DFT results

SrSi2 in I41/amd, No. 141 was studied in SevenNet-l3i5 (machine-learned potential), where its conventional cell volume (Z = 4) equals 274.8 Å³.
Within BEEF-vdW, Lu3S2 in R-3m, No. 166 is found to have a conventional cell volume (hexagonal axes) of 338.0 Å³ and a number of formula units Z of 3.
Within r2SCAN meta-GGA, Si-III is found to have a conventional cell volume (16 atoms) of 294.9 Å³.
Within r2SCAN meta-GGA, Hf5Mo9N5 in P4/mmm, No. 123 is found to have a conventional cell volume (19 atoms) of 258.0 Å³ and a volume per atom of 13.58 Å³.
Within rigid-ion Morse (force field), GeSi3O8 in P2/m, No. 10 is found to have a conventional cell volume of 103.3 Å³ and a number of atoms in the cell of 12.
Within TPSS, LaSnAlTiO6 in F-43m, No. 216 is found to have a conventional cell volume of 458.9 Å³ and a number of atoms in the cell of 40.
Within r2SCAN meta-GGA, HgGa2Te2 in P-6m2, No. 187 is found to have a conventional cell volume of 164.8 Å³ and a number of formula units Z of 1.
Within r2SCAN+rVV10, Sr3Sb2Te2S4 in R-3m, No. 166 is found to have a conventional cell volume (hexagonal axes) of 945.1 Å³ and a number of formula units Z of 3.
GeSb2Te4 in R-3m, No. 166 was studied in DFT (PBE), where its conventional cell volume (hexagonal axes) equals 655.7 Å³ and its number of formula units Z equals 3.
Within MACE-MPA-0 (machine-learned potential), ZnSiO3 in Amm2, No. 38 is found to have a conventional cell volume of 135.2 Å³ and a number of atoms in the cell of 10.
CsLiSO4 in Pnma was studied in PBE+D3, where its conventional cell volume equals 456.4 Å³ and its number of formula units Z equals 4.
Pt12AlSi3 in P4/mmm, No. 123 was studied in HSE12, where its conventional cell volume equals 231.6 Å³ and its number of formula units Z equals 1.